First-principles data

compound, space group, theory, result
Sn4AsTeSe2, "P2/m, monoclinic", r²SCAN+rVV10, E_hull 68 meV per atom; atomization energy per atom 3.37 eV per atom; electronic DOS g(EF) 0.33 per eV per atom; band-structure Sommerfeld coefficient γ_band 6.24 mJ/(mol K²); density 6.44 g/cm³; formation energy E_f calculated with spin–orbit coupling (SOC) -0.256 eV per atom
MnNi6Zn2, "Fmmm, orthorhombic", r2SCAN, E_hull 71 meV per atom; atomization energy per atom 3.92 eV per atom; electronic DOS g(EF) 0.80 per eV per atom; band-structure Sommerfeld coefficient γ_band 17.01 mJ/(mol K²); density 8.76 g/cm³
GaGe2Si, "I-42d, tetragonal", r2SCAN, E_hull 103 meV per atom; atomization energy per atom 3.71 eV per atom; electronic DOS g(EF) 0.50 per eV per atom; band-structure Sommerfeld coefficient γ_band 4.76 mJ/(mol K²); density 4.54 g/cm³
Hf2Ta3Ru, "P63/mmc, hexagonal", r2SCAN, E_hull 8 meV per atom; atomization energy per atom 7.43 eV per atom; electronic DOS g(EF) 0.39 per eV per atom; band-structure Sommerfeld coefficient γ_band 5.52 mJ/(mol K²); density 14.64 g/cm³; formation energy E_f calculated with spin–orbit coupling (SOC) -0.290 eV per atom
AlB, R3m, r2SCAN, E_hull 97 meV per atom; atomization energy per atom 4.84 eV per atom; electronic DOS g(EF) 0.17 per eV per atom; band-structure Sommerfeld coefficient γ_band 0.80 mJ/(mol K²); density 2.83 g/cm³
Ti3PdAl2C, "Fd-3m, cubic", r2SCAN, E_hull 0.0 meV per atom; atomization energy per atom 5.52 eV per atom; electronic DOS g(EF) 0.91 per eV per atom; band-structure Sommerfeld coefficient γ_band 14.98 mJ/(mol K²); density 5.35 g/cm³
Ni3ZnN, Pm-3m, r2SCAN, E_hull 0.0 meV per atom; atomization energy per atom 4.22 eV per atom; electronic DOS g(EF) 0.48 per eV per atom; band-structure Sommerfeld coefficient γ_band 5.70 mJ/(mol K²); density 8.21 g/cm³
Hf4GeC2Bi, "P-6m2, hexagonal", r2SCAN, E_hull 90 meV per atom; atomization energy per atom 6.61 eV per atom; electronic DOS g(EF) 0.40 per eV per atom; band-structure Sommerfeld coefficient γ_band 7.44 mJ/(mol K²); density 12.46 g/cm³; formation energy E_f calculated with spin–orbit coupling (SOC) -0.748 eV per atom
KRuRhAs2, I-4m2, r2SCAN, E_hull 0.0 meV per atom; atomization energy per atom 4.31 eV per atom; electronic DOS g(EF) 0.27 per eV per atom; band-structure Sommerfeld coefficient γ_band 3.20 mJ/(mol K²); density 6.01 g/cm³
MnRh3Pt, "P21/m, monoclinic", r2SCAN, E_hull 77 meV per atom; atomization energy per atom 5.27 eV per atom; electronic DOS g(EF) 1.10 per eV per atom; band-structure Sommerfeld coefficient γ_band 12.95 mJ/(mol K²); density 13.21 g/cm³; formation energy E_f calculated with spin–orbit coupling (SOC) -0.225 eV per atom
SrRh2Sn2, "P4/nmm, tetragonal", r2SCAN, E_hull 0.0 meV per atom; atomization energy per atom 4.52 eV per atom; electronic DOS g(EF) 0.49 per eV per atom; band-structure Sommerfeld coefficient γ_band 5.75 mJ/(mol K²); density 7.95 g/cm³; formation energy E_f calculated with spin–orbit coupling (SOC) -0.676 eV per atom
ZrCoIr2, P4/mmm, r2SCAN, E_hull 68 meV per atom; atomization energy per atom 6.74 eV per atom; electronic DOS g(EF) 0.64 per eV per atom; band-structure Sommerfeld coefficient γ_band 6.00 mJ/(mol K²); density 14.87 g/cm³; formation energy E_f calculated with spin–orbit coupling (SOC) -0.572 eV per atom
Ca2CuGe2Si, "Fmmm, orthorhombic", r2SCAN, E_hull 3 meV per atom; atomization energy per atom 4.00 eV per atom; electronic DOS g(EF) 0.16 per eV per atom; band-structure Sommerfeld coefficient γ_band 2.28 mJ/(mol K²); density 4.18 g/cm³
Pt2Zn13, "P-1, triclinic", r2SCAN, E_hull 51 meV per atom; atomization energy per atom 2.25 eV per atom; electronic DOS g(EF) 0.21 per eV per atom; band-structure Sommerfeld coefficient γ_band 7.5 mJ/(mol K²); density 9.49 g/cm³; formation energy E_f calculated with spin–orbit coupling (SOC) -0.206 eV per atom
Ti5Re4Ga, "P4/mmm, tetragonal", r2SCAN, E_hull 24 meV per atom; atomization energy per atom 6.14 eV per atom; electronic DOS g(EF) 0.63 per eV per atom; band-structure Sommerfeld coefficient γ_band 14.8 mJ/(mol K²); density 11.58 g/cm³; formation energy E_f calculated with spin–orbit coupling (SOC) -0.480 eV per atom
RhPdAs, P-62m, r2SCAN, E_hull 9 meV per atom; atomization energy per atom 4.62 eV per atom; electronic DOS g(EF) 0.24 per eV per atom; band-structure Sommerfeld coefficient γ_band 1.71 mJ/(mol K²); density 10.59 g/cm³
AgCuO2, "C2/m, monoclinic", r2SCAN, E_hull 28 meV per atom; atomization energy per atom 3.59 eV per atom; electronic DOS g(EF) 0.15 per eV per atom; band-structure Sommerfeld coefficient γ_band 1.44 mJ/(mol K²); density 7.03 g/cm³
SmCo2B2, "I4/mmm, tetragonal", r2SCAN, E_hull 0.0 meV per atom; electronic DOS g(EF) 0.33 per eV per atom; band-structure Sommerfeld coefficient γ_band 3.90 mJ/(mol K²); density 7.85 g/cm³
Sr3PtZn, "P21/m, monoclinic", r2SCAN, E_hull 48 meV per atom; atomization energy per atom 2.98 eV per atom; electronic DOS g(EF) 0.83 per eV per atom; band-structure Sommerfeld coefficient γ_band 9.80 mJ/(mol K²); density 5.08 g/cm³; formation energy E_f calculated with spin–orbit coupling (SOC) -0.454 eV per atom
BaAg2AsSe4, "I222, orthorhombic", r²SCAN+rVV10, E_hull 86 meV per atom; atomization energy per atom 3.46 eV per atom; electronic DOS g(EF) 0.51 per eV per atom; band-structure Sommerfeld coefficient γ_band 9.68 mJ/(mol K²); density 5.77 g/cm³
ZrPd4Au3, "I4/mmm, tetragonal", r2SCAN, E_hull 18 meV per atom; atomization energy per atom 4.51 eV per atom; electronic DOS g(EF) 0.47 per eV per atom; band-structure Sommerfeld coefficient γ_band 8.80 mJ/(mol K²); density 13.94 g/cm³; formation energy E_f calculated with spin–orbit coupling (SOC) -0.471 eV per atom
ScMgNiZn, F-43m, r2SCAN, E_hull 78 meV per atom; atomization energy per atom 3.25 eV per atom; electronic DOS g(EF) 0.58 per eV per atom; band-structure Sommerfeld coefficient γ_band 5.44 mJ/(mol K²); density 5.01 g/cm³
AsSe5, "Cm, monoclinic", r²SCAN+rVV10, E_hull 87 meV per atom; atomization energy per atom 2.73 eV per atom; electronic DOS g(EF) 0.23 per eV per atom; band-structure Sommerfeld coefficient γ_band 3.24 mJ/(mol K²); density 5.30 g/cm³
ordered Sr2Ga0.5Al0.5, "P4/mmm, tetragonal", r2SCAN, E_hull 53 meV per atom; atomization energy per atom 2.47 eV per atom; electronic DOS g(EF) 0.48 per eV per atom; band-structure Sommerfeld coefficient γ_band 3.39 mJ/(mol K²); density 3.23 g/cm³
Zr2Ti2Co, "C2/m, monoclinic", r2SCAN, E_hull 103 meV per atom; atomization energy per atom 5.16 eV per atom; electronic DOS g(EF) 1.22 per eV per atom; band-structure Sommerfeld coefficient γ_band 14.35 mJ/(mol K²); density 6.13 g/cm³
Ca2MgNi3Ge4, P-4m2, r2SCAN, E_hull 70 meV per atom; atomization energy per atom 4.01 eV per atom; electronic DOS g(EF) 0.47 per eV per atom; band-structure Sommerfeld coefficient γ_band 11.1 mJ/(mol K²); density 5.49 g/cm³
HfZrRh, "I4mm, tetragonal", r2SCAN, E_hull 14 meV per atom; atomization energy per atom 6.45 eV per atom; electronic DOS g(EF) 0.69 per eV per atom; band-structure Sommerfeld coefficient γ_band 4.86 mJ/(mol K²); density 10.9 g/cm³; formation energy E_f calculated with spin–orbit coupling (SOC) -0.623 eV per atom
BaMg3Pb2, C2/m, r2SCAN, E_hull 16 meV per atom; atomization energy per atom 2.55 eV per atom; electronic DOS g(EF) 0.29 per eV per atom; band-structure Sommerfeld coefficient γ_band 4.08 mJ/(mol K²); density 5.75 g/cm³; formation energy E_f calculated with spin–orbit coupling (SOC) -0.428 eV per atom
Y2ScPtAu2In3, "Amm2, orthorhombic", r2SCAN, E_hull 9 meV per atom; atomization energy per atom 4.47 eV per atom; electronic DOS g(EF) 0.44 per eV per atom; band-structure Sommerfeld coefficient γ_band 9.27 mJ/(mol K²); density 9.85 g/cm³; formation energy E_f calculated with spin–orbit coupling (SOC) -0.932 eV per atom
Ba2Au3AlSn4, "P-4m2, tetragonal", r2SCAN, E_hull 42 meV per atom; atomization energy per atom 3.69 eV per atom; electronic DOS g(EF) 0.37 per eV per atom; band-structure Sommerfeld coefficient γ_band 8.6 mJ/(mol K²); density 8.66 g/cm³; formation energy E_f calculated with spin–orbit coupling (SOC) -0.605 eV per atom
Hf6P2S, C2/m, r2SCAN, E_hull 72 meV per atom; atomization energy per atom 6.37 eV per atom; electronic DOS g(EF) 0.56 per eV per atom; band-structure Sommerfeld coefficient γ_band 11.88 mJ/(mol K²); density 11.61 g/cm³; formation energy E_f calculated with spin–orbit coupling (SOC) -1.053 eV per atom
Ce3CoAlS7, "P63, hexagonal", r2SCAN, E_hull 0.0 meV per atom; atomization energy per atom 5.29 eV per atom; electronic DOS g(EF) 0.76 per eV per atom; band-structure Sommerfeld coefficient γ_band 21.4 mJ/(mol K²); density 4.63 g/cm³